Simulation summary

* monoclinic MoSr3LiO6 in C2/c: r2SCAN+U effective density of states in the valence band at 300 K 5.6e+20 per cm³, energy separation to the next valence band of the same spin 0.00 eV, absolute energy difference between the majority- and minority-spin VBMs 1.60 eV